pyrochlore O7Pt2Y2
functional: r2SCAN, quasi-harmonic to first order, at constant pressure, with the electrons' part, if any
heat capacity at constant pressure at 300 K by r2SCAN: 207 J/(mol K)

Ag6TaF12 (R-3)
functional: r²SCAN
energy above hull: 52 meV/atom
cohesive energy: 3.79 eV/atom
states at Fermi level: 0.35 per eV per atom
unenhanced Sommerfeld coefficient: 15.8 mJ/(mol K²)
density: 5.81 g/cm³
formation energy with spin-orbit coupling: -1.908 eV/atom

F4Mn3O2 (P4_2/mnm)
functional: r2SCAN+U
isochoric heat capacity (50 K): 25.2 J/(mol K)
isochoric heat capacity (100 K): 80.1 J/(mol K)
isochoric heat capacity (200 K): 151.2 J/(mol K)
isochoric heat capacity (298 K): 182.7 J/(mol K)
isochoric heat capacity (600 K): 212.4 J/(mol K)
isochoric heat capacity (1000 K): 219.6 J/(mol K)

Ca2InSn (Fm-3m)
functional: r²SCAN
energy above hull: 80 meV/atom
cohesive energy: 3.07 eV/atom
states at Fermi level: 0.53 per eV per atom
unenhanced Sommerfeld coefficient: 4.96 mJ/(mol K²)
density: 4.59 g/cm³
formation energy with spin-orbit coupling: -0.620 eV/atom

C2Hf4InS (P-6m2)
functional: r²SCAN
energy above hull: 0.0 meV/atom
cohesive energy: 6.91 eV/atom
states at Fermi level: 0.18 per eV per atom
unenhanced Sommerfeld coefficient: 3.28 mJ/(mol K²)
density: 11.32 g/cm³
formation energy with spin-orbit coupling: -1.159 eV/atom

BaGe3Mg4 (P4/mmm)
functional: r²SCAN
isochoric heat capacity (50 K): 53.6 J/(mol K)
isochoric heat capacity (100 K): 123.2 J/(mol K)
isochoric heat capacity (200 K): 173.6 J/(mol K)
isochoric heat capacity (298 K): 187.2 J/(mol K)
isochoric heat capacity (600 K): 196.0 J/(mol K)
isochoric heat capacity (1000 K): 198.4 J/(mol K)

AuSi2Y (P2_1/m)
functional: r²SCAN
energy above hull: 95 meV/atom
cohesive energy: 4.82 eV/atom
states at Fermi level: 0.16 per eV per atom
unenhanced Sommerfeld coefficient: 1.48 mJ/(mol K²)
density: 7.50 g/cm³
formation energy with spin-orbit coupling: -0.621 eV/atom

NbSi6VW (Fmm2)
functional: PBEsol+DMFT
electronic heat capacity coefficient γ: 7.569 mJ/(mol K²)

ordered Al0.5Ga0.5N (Pmn2_1)
functional: PBEsol
lowest optical phonon at the zone centre (negative if imaginary): 156.4 cm⁻¹
mean linear thermal expansion coefficient at 300 K: 3.412 10⁻⁶/K
mean Grüneisen parameter at 300 K: 0.797
heat capacity at constant pressure at 300 K: 33.14 J/(mol K)
entropy at 298.15 K: 26.80 J/(mol K)

BaVCoP2 (I-4m2)
functional: PBEsol+DMFT
electronic heat capacity coefficient γ: 24.070 mJ/(mol K²)

Ag9In4 alloyed with Au at 7 of 36 Ag positions and Zn at 5 of 16 In positions
functional: r²SCAN
volume change on forming from the elements: -4.11 %
heat of formation: -0.0888 eV/atom
energy above competing phases: 0.031 eV/atom

SrZn2F7 (Cmmm)
functional: r²SCAN
energy above hull: 82 meV/atom
cohesive energy: 3.84 eV/atom
states at Fermi level: 0.37 per eV per atom
unenhanced Sommerfeld coefficient: 8.8 mJ/(mol K²)
density: 4.75 g/cm³

AsPdS (P2_13)
functional: r²SCAN
vibrational entropy (50 K): 6.9 J/(mol K)
vibrational entropy (100 K): 27.0 J/(mol K)
vibrational entropy (200 K): 64.2 J/(mol K)
vibrational entropy (298 K): 90.6 J/(mol K)
vibrational entropy (600 K): 140.7 J/(mol K)
vibrational entropy (1000 K): 178.5 J/(mol K)

As2Ho2Ni (P6_3/mmc)
functional: r²SCAN
energy above hull: 27 meV/atom
states at Fermi level: 0.22 per eV per atom
unenhanced Sommerfeld coefficient: 2.60 mJ/(mol K²)
density: 8.87 g/cm³

S3SeVW (P3m1), at 4 GPa
functional: PBEsol+DMFT
electronic heat capacity coefficient γ: 11.856 mJ/(mol K²)

MoN2V(11-20) surface (P-6m2), 7.0 Å film
functional: PBEsol+DMFT
electronic heat capacity coefficient γ: 7.732 mJ/(mol K²)

CaUSbO2 (I4mm)
functional: r²SCAN
energy above hull: 31 meV/atom
cohesive energy: 5.78 eV/atom
states at Fermi level: 0.30 per eV per atom
unenhanced Sommerfeld coefficient: 3.50 mJ/(mol K²)
density: 7.25 g/cm³
formation energy with spin-orbit coupling: -2.644 eV/atom

β-SeTi2
functional: r²SCAN
isochoric heat capacity (50 K): 11.1 J/(mol K)
isochoric heat capacity (100 K): 37.8 J/(mol K)
isochoric heat capacity (200 K): 61.5 J/(mol K)
isochoric heat capacity (298 K): 68.4 J/(mol K)
isochoric heat capacity (600 K): 73.2 J/(mol K)
isochoric heat capacity (1000 K): 74.1 J/(mol K)

CNTiV (R3m), at 2.5 GPa
functional: PBEsol+DMFT
electronic heat capacity coefficient γ: 4.836 mJ/(mol K²)

InPd3 (Immm)
functional: PBEsol+DMFT
electronic heat capacity coefficient γ: 2.872 mJ/(mol K²)

B2AsSb (R3m)
functional: r²SCAN
entropy at 298.15 K: 71.80 J/(mol K)

Nb5Mo (Cmmm), (010) surface, 20.5 Å film
functional: PBEsol+DMFT
electronic heat capacity coefficient γ: 17.550 mJ/(mol K²)

PaScSe4Tl2 (P2/m)
functional: r2SCAN+rVV10
energy above hull: 68 meV/atom
cohesive energy: 4.60 eV/atom
states at Fermi level: 0.42 per eV per atom
unenhanced Sommerfeld coefficient: 7.92 mJ/(mol K²)
density: 7.58 g/cm³
formation energy with spin-orbit coupling: -1.241 eV/atom

Fe (Fm-3m), +1.2% shear strain between [001] and [110]
functional: PBEsol+DMFT
electronic heat capacity coefficient γ: 7.228 mJ/(mol K²)
measured: unstrained Fe (Im-3m): Sommerfeld coefficient 4.78 mJ/(mol K²)